First-principles data

At the PBEsol+DMFT level, AlCo2Ti (P4/mmm) (in the MnCo2Al lattice) shows a coefficient of the T-linear term in the electronic heat capacity of 11.224 mJ/(mol K²).

At the r2SCAN, harmonic level, Si4Ti5 (P41212) shows a phonon entropy at 298 K calculated with r2SCAN of 189.9 J/(mol K), a r2SCAN frequency of the highest-lying Γ phonon before the LO-TO correction of 465 cm-1, a largest-magnitude imaginary frequency in the r2SCAN phonon spectrum (shown as negative, 0 if none) of 0 cm-1, a min ω_opt(Γ) (r2SCAN, < 0 if imaginary) of 107 cm-1, a centre of gravity of the r²SCAN vibrational density of states of 281 cm-1 and a DFT-r2SCAN zero point energy of 52.2 meV/atom.

According to DFT-r2SCAN, Ca8PdSn2 (C2/m) has an energy above the convex hull of 57 meV/atom, an energy of cohesion of 3.00 eV/atom, a N(E_F) of 0.34 per eV per atom, a bare linear specific-heat coefficient γ_b of 8.7 mJ/(mol K²), a ρ_calc of 3.20 g/cc and a ΔE_f with SOC of -0.515 eV/atom.

According to DFT-r2SCAN, Al4Ca2CoGe2 (I4/mmm) has an energy above the convex hull of 0.0 meV/atom, an energy of cohesion of 4.00 eV/atom, a N(E_F) of 0.23 per eV per atom, a bare linear specific-heat coefficient γ_b of 4.95 mJ/(mol K²) and a ρ_calc of 3.85 g/cc.